Crystal	Symmetry	Method	Remark	Result
KYC₃ (potassium yttrium carbide)	No. 59	DFT-r2SCAN	the crystal is unstable	−ΔE for reaction with Mg(s) 0.01 eV per Mg atom
manganese mononitride	No. 216	r2SCAN+rVV10	the crystal is unstable	−ΔE for reaction with Mg(s) 2.98 eV per Mg atom
YCo2Si2	I4/mmm	DFT-r2SCAN	-	−ΔE for reaction with Mg(s) 0.00 eV per Mg atom; first-stage gravimetric Mg uptake capacity 0.0 %